Computed values

r2SCAN run on Ru₁₅Zn₂Al [C2/m] finished: shear modulus = 159 GPa, Young's modulus (Y) = 399 GPa
r2SCAN run on SrZn₂SnGe [I4mm] finished: density of states at the Fermi level = 0.21 per eV per atom
PBEsol run on TaNb₃As₂P₂ [C2], V_P⁰, simulation box of 32 atoms finished: density of electronic states g(E) within roughly 0.4 eV on either side of the Fermi level = 0.384 states/eV per atom
SevenNet-0 (machine-learned potential) run on Cs₂NaNbOCl₅ [I4mm] finished: stiffness matrix element C44 = 10.13 GPa, polycrystalline Poisson's ratio ν (Hill average) = 0.288, longitudinal wave speed cL in a polycrystal = 3.084 km/s, transverse wave speed cT in a polycrystalline solid = 1.683 km/s, elastic Debye temperature θD = 182.7 K
Boltzmann equation in r2SCAN+rVV10 run on ZnInSbSe [R3m] finished: relative coherence contribution to the lattice thermal conductivity at 300 K (BTE, r2SCAN) = 2.49 %, average phonon broadening relative to mode frequency at 300 K from the BTE with the r2SCAN functional = 4.07 %
r2SCAN+rVV10 run on Rb2LiCaCl5 [Cmc21] finished: avg. Bader charge (Rb) = 0.86 e, avg. Bader charge (Li) = 0.90 e, avg. Bader charge (Ca) = 1.59 e, avg. Bader charge (Cl) = -0.84 e
r2SCAN run on YAuF6 [P4/mmm] finished: formation energy per atom = -2.7 eV/atom
PBEsol run on NbWMo₂ [Imm2] finished: density of electronic states g(E) within roughly 0.2 eV on either side of the Fermi level = 0.465 states/eV per atom, average Fermi velocity = 7.456 10⁵ m/s, Hill-averaged shear modulus GH = 118.2 GPa, Young's modulus (Voigt–Reuss–Hill average) = 308.9 GPa, direction-averaged Drude plasma frequency = 7.504 eV, orientation-averaged ρλ product = 7.911 10⁻¹⁶ Ω m²
r2SCAN+rVV10 run on C14H10ClNO6 [P-1] finished: convex hull distance ΔE_hull = 209 meV per atom, cohesive energy Ec = 5.25 eV/atom, density ρ = 1.69 g/cm³
r2SCAN+rVV10 run on CaPuI6 [R-3] finished: NN Pu–I separation = 3.00 Å, NN Ca–I separation = 3.12 Å
r2SCAN run on Ba₆SnO₈ [Fm3̄m], +1.5% biaxial strain parallel to (001) finished: volume per atom = 21 Å^3/atom
r2SCAN run on NiRh₁₂Ir₃ [P4/mmm] finished: DOS at EF with SOC = 1.13 per eV per atom, cohesive energy Ec including the spin-orbit interaction = 5.43 eV/atom
r2SCAN run on NbP₄O₁₂ [C2/c] finished: net magnetic moment μ = 0.0 μB per atom
r2SCAN run on Ba₄Rh₃NbO₁₂ [R3̄m] finished: reflectivity (450 nm) = 23 %, reflectivity (550 nm) = 20 %, reflectivity (633 nm) = 17 %, reflectivity (650 nm) = 17 %
r2SCAN run on Cu₂CdF₈ [I422] finished: convex hull distance ΔE_hull = 85 meV per atom, cohesive energy Ec = 3.25 eV/atom, density ρ = 4.62 g/cm³
r2SCAN+U+rVV10 run on NaTlMnCl₄ [P2₁/m] finished: separation of the two highest valence bands in the VBM spin channel = 0.02 eV
r2SCAN run on Y₁₁Nb₃O₂₄ [P1] (remark: signs depend on the cell's orientation) finished: electronic contribution to the Pockels coefficient r33 = 0.14 pm/V, electronic contribution to the Pockels coefficient r43 = 0.11 pm/V, electronic contribution to the Pockels coefficient r32 = 0.11 pm/V, electronic contribution to the Pockels coefficient r41 = 0.00 pm/V, electronic contribution to the Pockels coefficient r11 = -0.09 pm/V, electronic contribution to the Pockels coefficient r22 = -0.08 pm/V
PBEsol, at the ground state's structure run on Y₂SiO₄S [Pbcm] finished: predicted Ce³⁺ 5d level position below the host CBM = 0.65 eV
r2SCAN run on CaRu₂Zn₂C [P4/mmm] (remark: metallic, and in good metals electrons carry most of the heat) finished: bulk/shear modulus ratio = 2.04, P-wave velocity VP = 5.81 km/s, transverse speed of sound = 3.17 km/s, average speed of sound = 3.53 km/s, Debye temperature = 424 K, κ_min = 1.1 W/m-K
HSE06+D3 run on Zn₉O₈(OH)F [C2] finished: formation energy per atom = -1.5 eV/atom
r2SCAN with HSE06 band edges run on LiMg₄Os₂H₁₃ [P6₃/mmc], Osᵢ (remark: further charges may be stable) finished: unpaired-spin count for q = +3 = 1, unpaired-spin count for q = +2 = 0.00, unpaired-spin count for q = 0 = 0.00, unpaired-spin count for q = -2 = 0.00
r2SCAN run on LaScGa [Cmcm] finished: net magnetization = 0.17 T, spin polarization at the Fermi level = 47 %
r2SCAN+rVV10 run on LiBrO₃ [P2₁] finished: abs(CQ) for Br = 358 MHz, maximum bromine nuclear quadrupole resonance (NQR) frequency = 179 MHz
r2SCAN+rVV10 run on MgSb5 [C2/m] finished: net magnetic moment μ = 0.0 μB per atom
r2SCAN run on La₃Pt₂Ga₃ [P6̄2m] finished: mean La Bader volume = 21.8 Å3, mean Pt Bader volume = 26.6 Å3, mean Ga Bader volume = 24.7 Å3
r2SCAN run on LiTa₆O₁₅ [Pmc2₁] finished: stiffness coefficient c44 = 79.6 GPa, stiffness coefficient c55 = 42.9 GPa, stiffness coefficient c66 = 48.3 GPa
r2SCAN run on Ta₂Ni₃Pd₄ [C2/m] finished: zz component of the Ta electric-field-gradient tensor in its principal axis system = 5.36 ×10²¹ V/m², asymmetry parameter η of the Ta EFG tensor = 0.47, abs(CQ) for Ta = 411 MHz, maximum tantalum nuclear quadrupole resonance (NQR) frequency = 85.9 MHz
HSE06 run on Gd₀.₃₇₅Bi₀.₆₂₅VO₄ [I4₁/amd], randomly mixed alloy finished: calculated band-gap energy = 4.1 eV
r2SCAN+D3(BJ)-ATM run on Sc₄AgZn₂Al [R3̄m] finished: density of electronic states g(E) within roughly 0.4 eV on either side of the Fermi level = 0.691 states/eV per atom
r2SCAN run on Y₄AsS₂ [C2/m] finished: color coordinate L* = 66, redness (a*) = 5, b* value = 6, C*ab = 8
HSE06 run on glassy TeO (atomic ratio Te:O = 33.3:66.7), Mo_Te, ⟨…⟩ over sites (remark: this method missed its lab check; a learned potential made the glass) finished: vertical transition level (-1 → 0) relative to the valence band maximum = 1.57 eV, EC − Et, vertical transition -1 → 0 = 2.36 eV
r2SCAN run on Pt₂AgIn₄ [R3̄m] finished: density of states at the Fermi level = 0.38 per eV per atom